| Formula | Symmetry | Case | Method | Electron effective mass m* [m_e] |
|---|---|---|---|---|
| Ba2PuSbO6 | I4/m | - | DFT (r2SCAN) | 2.30 |
| Cu4Al2InBS8 | C2 | +1% biaxial strain in the (001) plane | TM | 0.22 |